DFT results

CaRuRhC2 [I-4m2] / DFT-r2SCAN / average DOS within approximately ±0.4 eV of the Fermi level: 0.337 states/eV per atom
ordered Ga0.4Al0.6 [R-3m], Al-site Pb (next to 6 Al and 6 Ga), 1 in 21 / DFT-HSE06 / average DOS within approximately ±0.4 eV of the Fermi level: 0.332 states/eV per atom
Ge6 Ta3 V7 [P-62m], neutral antisite Ta on the vanadium sublattice (5-fold site), 32-atom cell / AM05 / average DOS within approximately ±0.4 eV of the Fermi level: 0.723 states/eV per atom
Al3 Ni1 Pd1 Pt1 Zr3 [P-6] / DFT (LDA) / average DOS within approximately ±0.4 eV of the Fermi level: 0.512 states/eV per atom
Fe1 Ta3 W2 [P4/mmm], neutral missing W atom, 24-atom cell / DFT-r2SCAN / average DOS within approximately ±0.4 eV of the Fermi level: 0.753 states/eV per atom / spin polarization near the Fermi level: 10.24 % / total magnetic moment per cell: 3.424 Bohr magnetons / maximum local spin moment: 1.853 Bohr magnetons
Fe10CoPd [C2/m] / DFT-PBEsol / average DOS within approximately ±0.4 eV of the Fermi level: 0.854 states/eV per atom / spin polarization near the Fermi level: -7.22 % / maximum local spin moment: 2.714 Bohr magnetons
C2 Ga1 Mo3 [P6_3/mmc], on the lattice of Nb3GaC2 / r²SCAN+rVV10 / average DOS within approximately ±0.4 eV of the Fermi level: 0.693 states/eV per atom
In4 S1 Se2 Te3 [Cm], Te-site Bi (site 1 of 3), 1 in 9 / DFT (LDA) / average DOS within approximately ±0.4 eV of the Fermi level: 0.320 states/eV per atom